Calculated properties

r2SCAN gives NbAu2Zn3 in P4/mmm an energy above hull of 54 meV/atom, a cohesive energy of 3.12 eV/atom, a states at Fermi level of 0.42 per eV per atom, an unenhanced Sommerfeld coefficient of 5.94 mJ/(mol K²), a density of 12.01 g/cm³ and a formation energy with spin-orbit coupling of -0.180 eV/atom.

r2SCAN predicts that Y3Mg2Pd3In in Amm2 has an energy above hull of 0.0 meV/atom, a cohesive energy of 4.15 eV/atom, a states at Fermi level of 0.67 per eV per atom, an unenhanced Sommerfeld coefficient of 14.13 mJ/(mol K²) and a density of 6.37 g/cm³.

r2SCAN gives YRhAl11 in C2/m an energy above hull of 68 meV/atom, a cohesive energy of 4.08 eV/atom, a states at Fermi level of 0.39 per eV per atom, an unenhanced Sommerfeld coefficient of 12.0 mJ/(mol K²) and a density of 3.75 g/cm³.

r2SCAN gives YGa2Al in Cmcm an energy above hull of 77 meV/atom, a cohesive energy of 3.85 eV/atom, a states at Fermi level of 0.22 per eV per atom, an unenhanced Sommerfeld coefficient of 2.08 mJ/(mol K²) and a density of 5.50 g/cm³.

r2SCAN gives AcAsO in Cmcm an energy above hull of 0.0 meV/atom, a cohesive energy of 5.60 eV/atom, a states at Fermi level of 0.18 per eV per atom, an unenhanced Sommerfeld coefficient of 1.26 mJ/(mol K²), a density of 7.93 g/cm³ and a formation energy with spin-orbit coupling of -2.516 eV/atom.

r2SCAN gives Ti4Fe3Co2 in P-3m1 an energy above hull of 49 meV/atom, a cohesive energy of 4.95 eV/atom, a states at Fermi level of 0.41 per eV per atom, an unenhanced Sommerfeld coefficient of 8.64 mJ/(mol K²) and a density of 6.63 g/cm³.

r2SCAN predicts that TiRh2 in Cmmm has an energy above hull of 28 meV/atom, a cohesive energy of 5.95 eV/atom, a states at Fermi level of 0.67 per eV per atom, an unenhanced Sommerfeld coefficient of 4.71 mJ/(mol K²) and a density of 9.87 g/cm³.

r2SCAN gives Pd5Sb2Te2 in C2/m an energy above hull of 90 meV/atom, a cohesive energy of 3.67 eV/atom, a states at Fermi level of 0.41 per eV per atom, an unenhanced Sommerfeld coefficient of 8.82 mJ/(mol K²), a density of 8.83 g/cm³ and a formation energy with spin-orbit coupling of -0.315 eV/atom.

r2SCAN predicts that FeNiP in P-62m has an energy above hull of 12 meV/atom, a cohesive energy of 4.66 eV/atom, a states at Fermi level of 0.42 per eV per atom, an unenhanced Sommerfeld coefficient of 3.00 mJ/(mol K²) and a density of 7.16 g/cm³.

r²SCAN+rVV10 gives Rb2BaInSb2 in Pmc2_1 an energy above hull of 28 meV/atom, a cohesive energy of 2.76 eV/atom, a states at Fermi level of 0.25 per eV per atom, an unenhanced Sommerfeld coefficient of 3.54 mJ/(mol K²), a density of 4.73 g/cm³ and a formation energy with spin-orbit coupling of -0.743 eV/atom.

r2SCAN gives La5InAl2 in I4/mcm an energy above hull of 25 meV/atom, a cohesive energy of 4.06 eV/atom, a states at Fermi level of 0.79 per eV per atom, an unenhanced Sommerfeld coefficient of 14.80 mJ/(mol K²) and a density of 5.58 g/cm³.

r2SCAN gives Sc2MnAl3 in P63/mmc an energy above hull of 0.0 meV/atom, a cohesive energy of 4.18 eV/atom, a states at Fermi level of 0.55 per eV per atom, an unenhanced Sommerfeld coefficient of 7.86 mJ/(mol K²) and a density of 3.52 g/cm³.